Computed values

formula & space group & functional & remark & result \\
\hline
Cu(110)/monolayer SnSe contact & - & r2SCAN+rVV10 with HSE06 band edges & the sheet didn't stay whole; this method failed a lab check: a barrier's change between two contacts, against spectra & n-type barrier height 0.523 eV; p-type barrier height 1.02 eV \\
Ag3Zn5Al3 & P3m1 & DFT (r2SCAN) & - & volume 15.6 Å3/atom \\